Computed values

We ran r²SCAN on Rh2Pt (Immm) and found that its volume is 14.2 Å³ per atom.

We ran r2SCAN+rVV10 on AlBrPo (P21/c) and found that its volume is 33.7 Å³ per atom.

When Bi6S5SeTe3 (Cm) is calculated with HSE06+D3, the volume is 29.5 Å³ per atom.

When a disordered solid solution of Cu0.35Ag0.65InTe2 (I-42d) is calculated with r2SCAN+rVV10, the volume is 32.1 Å³ per atom.

We ran optB86b-vdW on AuNa4O (Cmcm) and found that its volume is 22.7 Å³ per atom.

When TaWRu4Ir2 (C2/m) is calculated with r2SCAN+SOC, the volume is 14.4 Å³ per atom.

We ran r²SCAN on LaScW2C3 (Cm) and found that its volume is 15.0 Å³ per atom.

When Ba2RuGaO6 (Fm-3m) is calculated with HSE (remark: not the ground state), the volume is 12.6 Å³ per atom.

We ran rVV10 on SSe3SnZr (P3m1) and found that its volume is 25.9 Å³ per atom.

We ran r²SCAN on AsBaCr2O10 (P-1) and found that its volume is 14.8 Å³ per atom.

We ran r²SCAN on Al2C2Hf5Zr (Amm2) and found that its volume is 17.4 Å³ per atom.

When Fe2IrB (Cmcm) is calculated with r²SCAN, the volume is 10.8 Å³ per atom.

We ran vdW-DF-cx on As2MgTe4 (R-3m) and found that its volume is 27.2 Å³ per atom.

When C8InNb16PbSi6 (P-6m2) is calculated with r²SCAN, the volume is 14.5 Å³ per atom.

We ran r²SCAN on IrPtCuAl (Pmmm) and found that its volume is 13.4 Å³ per atom.

We ran GGA-PBEsol on GaAl6BN8 (P-4m2) (+1% biaxial strain in the (001) plane) and found that its volume is 10.0 Å³ per atom.